MgCaH4 (space group I4_1md, No. 109)
functional: GGA-PBEsol
unit cell volume: 300.5 Å³
number of atoms in the cell: 24

MoTiCN (space group P2/m)
functional: PET-OMat-S (machine-learned potential)
unit cell volume: 80.38 Å³
number of atoms in the cell: 8
volume per atom: 10.05 Å³

Au3Pd (space group I4/mmm, No. 139)
functional: MACE-MPA-0 (machine-learned potential)
unit cell volume: 138.5 Å³
number of atoms in the cell: 8

Ti2CN (space group P4/mmm, No. 123)
functional: SevenNet-l3i5 (machine-learned potential)
unit cell volume (4 atoms): 39.84 Å³

ZnPdYGe2 (space group I-4m2, No. 119)
functional: MACE-MPA-0 (machine-learned potential)
unit cell volume: 183.3 Å³
number of atoms in the cell: 10
volume per atom: 18.33 Å³

TiGe2O6 (space group C2/c, No. 15)
functional: vdW-DF-C09
unit cell volume: 462.8 Å³
number of formula units Z: 4

Co6VGe (space group P4/mmm, No. 123)
functional: PET-OMat-S (machine-learned potential)
unit cell volume: 89.60 Å³
number of formula units Z: 1

HgMg2As2 (space group I4_1/acd, No. 142)
functional: r²SCAN
unit cell volume: 3946 Å³
number of formula units Z: 32

AgCu3Co4O12 (space group Im-3)
functional: r²SCAN
unit cell volume: 352.4 Å³
number of atoms in the cell: 40
volume per atom: 8.810 Å³

BeNi4B (space group P4/mcc, No. 124)
functional: r²SCAN
unit cell volume (Z = 2): 106.9 Å³

AlInP2 (space group Pmc2_1, No. 26)
functional: r2SCANh
unit cell volume: 182.7 Å³
number of formula units Z: 2
volume per atom: 22.84 Å³

PbInSi (space group P6_3/mmc, No. 194)
functional: GGA-PBE
unit cell volume: 151.4 Å³
number of atoms in the cell: 6

Zn2Ge2PAs3 (space group C2)
functional: r2SCAN+D3(BJ)
unit cell volume: 344.0 Å³
number of formula units Z: 2

Pt2Ge (space group P63/mmc)
functional: SevenNet-l3i5 (machine-learned potential)
remark: doubtful: it relaxed to a cell whose proportions differ from the given one's by over 8%
unit cell volume: 94.78 Å³
number of formula units Z: 2

BaNd2ZnO5 (space group I4/mcm)
functional: RPBE
unit cell volume: 559.4 Å³
number of formula units Z: 4

Al5CuNiPt2 (space group P3m1, No. 156)
functional: GGA-PBE
unit cell volume: 150.4 Å³
number of formula units Z: 1

Sc3Cu2Hg (space group P4/mmm)
functional: SG4
unit cell volume (Z = 1): 108.5 Å³

Ti3PtS4Te4 (space group P2/m)
functional: rev-vdW-DF2
unit cell volume (Z = 1): 279.1 Å³

Ba2PdPtH8 (space group C2/m)
functional: optB88-vdW
unit cell volume: 348.0 Å³
number of formula units Z: 2

RbAcSeTe (space group R3m)
functional: PET-OMat-S (machine-learned potential)
unit cell volume (hexagonal axes, 12 atoms): 487.4 Å³

zircon-type holmium vanadate
functional: revPBE+D3
unit cell volume: 318.0 Å³
number of formula units Z: 4

Fe3Ge2O8 (space group Cmce, No. 64)
functional: HSE
unit cell volume (Z = 4): 564.7 Å³
volume per atom: 10.86 Å³

Cu3CoTi4 (space group I4mm, No. 107)
functional: PET-OMat-S (machine-learned potential)
unit cell volume (Z = 2): 224.8 Å³
volume per atom: 14.05 Å³

Hf3Ru6In2Ga (space group Immm)
functional: GGA-PBEsol
unit cell volume: 379.9 Å³
number of formula units Z: 2